{"formula": "Sc₃Ru₂RhSn₃", "sg": "P6̄2m", "case": "tin-119 Mössbauer spectra", "xc": "DFT (r2SCAN)", "isomer shift at Sn nuclei (CaSnO₃ or SnO₂ standard) [mm/s]": 1.66, "Sn quadrupole splitting [mm/s]": -1.19, "main component V_zz of the EFG tensor at Sn [×10²¹ V/m²]": 14.3, "(V_xx − V_yy)/V_zz at the Sn site": 0.18}
{"formula": "CaSn₂Se₄", "sg": "Cmcm", "case": "tin-119 Mössbauer spectra", "xc": "r²SCAN+rVV10", "isomer shift at Sn nuclei (CaSnO₃ or SnO₂ standard) [mm/s]": 2.59, "Sn quadrupole splitting [mm/s]": 0.27, "main component V_zz of the EFG tensor at Sn [×10²¹ V/m²]": -3.18, "(V_xx − V_yy)/V_zz at the Sn site": 0.39}
{"formula": "Ag2CdSnSe2S2", "sg": "C2", "case": "119Sn Mössbauer spectrum", "xc": "r²SCAN+rVV10", "isomer shift at Sn nuclei (CaSnO₃ or SnO₂ standard) [mm/s]": 1.55, "Sn quadrupole splitting [mm/s]": -0.05, "main component V_zz of the EFG tensor at Sn [×10²¹ V/m²]": 0.59, "(V_xx − V_yy)/V_zz at the Sn site": 0.83}
{"formula": "ScTiSnN", "sg": "P63mc", "case": "119Sn Mössbauer spectrum", "xc": "DFT (r2SCAN)", "isomer shift at Sn nuclei (CaSnO₃ or SnO₂ standard) [mm/s]": 2.06, "Sn quadrupole splitting [mm/s]": 2.46, "main component V_zz of the EFG tensor at Sn [×10²¹ V/m²]": -29.7, "(V_xx − V_yy)/V_zz at the Sn site": 0.00}